DFT results

C4H24B2MgN4 in P21212, No. 18 was studied in HSE06, where its calculated bandgap equals 7.60 eV.

Within BLYP, LiInGa4Se8 in P-42m is found to have a ΔEf of -0.74 eV/atom.

CrH2P3O10 in P21/c, No. 14 was studied in r²SCAN+U, where its second-order elastic constant C46 equals -9.1 GPa.

HfTaFe2 in Fm-3m was studied in r2SCAN, where its mean Bader charge on hafnium atoms equals 1.36 e, its mean Bader charge on tantalum atoms equals 0.64 e and its mean Bader charge on iron atoms equals -1.00 e.

amorphous La58Hf33Al9 oxide was studied in r²SCAN+rVV10 (remark: a learned potential made the glass), where its dens. equals 6.998 g/cm^3, its modulus of elasticity equals 100.261 GPa, its average cation coordination number equals 6.321, its mean bond length equals 2.316 angstrom and its per-atom formation energy equals -3.710 eV/atom.

Within r2SCAN, berlinite (AlPO4) in P3121, No. 152 is found to have a maximum polar-mode LO frequency ωLO of 1245 cm^-1.

interstitial Cl at the TiN(111)/4H-SiC(0001) interface (3.05 x 10^14 cm^-2) was studied in HSE06 (remark: a lone dopant may differ; an idealized interface; the same calculation in r2SCAN failed its lab check on Si and Ge), where its change in n-type Schottky barrier height (doped − undoped) equals -1.11 eV.

Within r²SCAN+rVV10, the single-layer WSSe (Se side down)/NiTe2 interface is found to have a work of separation without relaxation of 0.294 J/m^2, an interlayer distance of 3.58 angstrom, a work function Φ of the contact of 4.65 eV and a vacuum level (VL) shift due to the added sheet of 0.586 eV.

Sr2As2O2Se3 in C2/m, No. 12 (fixed Sr2Sb2O2Se3 cell) was studied in WC, where its calculated minimum direct band gap equals 1.019 eV.

gadolinium chromium chloride (GdCrCl6) in C2, No. 5 was studied in r²SCAN+U+rVV10, where its electron band mass equals 4.40 m0.

sodium calcium cadmium telluride (Na2CaCd2Te4) in C2/m, No. 12 was studied in HSE06 (remark: doubtful: it includes the strain energy of another functional's geometry), where its ΔEf equals -0.97 eV/atom.

Mg3RuRh2Sn3 intermetallic in P-62m, No. 189 was studied in r2SCAN, where its resistivity–mean free path product along the worst axis equals 17.5 ×10⁻¹⁶ Ω m².

Within HSE06+SOC, conduction electrons in nickel rhodium arsenide (NiRhAs) in P4/nmm, No. 129 is found to have a Seebeck coefficient (1e+18 cm⁻³ doping, 600 K) of -11 μV/K, a Seebeck coefficient (1e+19 cm⁻³ doping, 600 K) of -11 μV/K, a Seebeck coefficient (1e+20 cm⁻³ doping, 600 K) of -10 μV/K and a Seebeck coefficient (1e+21 cm⁻³ doping, 600 K) of -9 μV/K.

W2Co3Rh3 intermetallic in P-6m2, No. 187 was studied in r2SCAN, where its modulus of rigidity equals 133 GPa, its modulus of elasticity equals 341 GPa, its ν equals 0.29, its crystallographic density Dx equals 13.6 g/cm^3, its bulk modulus equals 265 GPa and its universal anisotropy equals 0.12.

the Ta5Si3/3C-SiC(110) metal-semiconductor junction was studied in r²SCAN with HSE06 band edges (remark: this method failed its lab check), where its n-type SBH equals 0.37 eV and its p-type SBH equals 1.86 eV.

γ-Ca2GeO4 was studied in G0W0 with the Bethe-Salpeter equation (from r²SCAN) (remark: estimated for the indirect exciton, with the direct one at 5.92 eV), where its calculated optical energy gap from BSE on top of G0W0 equals 5.77 eV.

Within PET-MAD-S 1.6 (machine-learned potential), Ta2Hf2GeSi in P4mm, No. 99 is found to have a minimum optical phonon frequency ω_min at the Γ point (imaginary modes negative) of 62.06 cm^-1.

Within r2SCAN, Ba6ZnGa2 in Immm is found to have a magnetization of 0.006 T and a spin polarization P at the Fermi energy of -6 %.

scheelite-type CaWO4 ((100) plane strained biaxially by +1%) was studied in LDA, where its calculated minimum direct band gap equals 3.883 eV.

Within LDA+SOC, francium hafnium fluoride (Fr2HfF6) in P-3m1, No. 164 is found to have a calculated minimum direct band gap of 6.378 eV.

α-Zr(SO4)2 was studied in r²SCAN+rVV10, without spin-orbit coupling, over all directions, where its electron band mass equals 1.83 m0.

Within r²SCAN+rVV10, YO(NO3) in Aem2, No. 39 is found to have an energy above hull (E_hull) of 34 meV atom⁻¹, an energy of cohesion of 5.29 eV/atom and a crystallographic density Dx of 3.86 g/cm^3.

Within r2SCAN, strontium magnesium copper germanide (SrMgCuGe2) in I-4m2, No. 119 is found to have a principal component of the electric field gradient at the germanium site of -7.98 ×10²¹ V/m², a (Vxx − Vyy)/Vzz at the Ge site of 0.74, a Ge quadrupolar coupling constant CQ (absolute value) of 37.8 MHz and a max. NQR freq. (Ge) of 6.01 MHz.

SrZrTeO6 in P312, No. 149 was studied in r2SCAN, where its root mean square atomic displacement (O, ∥ c, 298 K) equals 0.098 angstrom and its u_rms,⊥c(O, 298 K) equals 0.092 angstrom.